Compound  Space group  Case  Functional  Result
Sr3Cu2Zn2As4  P-3m1  -  r2SCAN  ⟨ωph⟩ 135 cm⁻¹; Debye temperature from the mean phonon frequency 259 K; widest gap in the phonon density of states 0 cm⁻¹; E_ZPE 25.1 meV per atom; specific heat at constant volume at 298 K 0.322 J/(g K)
pyrochlore Lu2Ge2O7  No. 227  -  r2SCAN  formation energy per atom -2.82 eV per atom
Al3 As3 B1 Sb1  No. 38  -3% axial strain in the [001] direction  HSE06  computed band-gap energy 1.38 eV
Dy2 Ni3 Si5  No. 72  -  r2SCAN  atomic volume 14.8 A^3/atom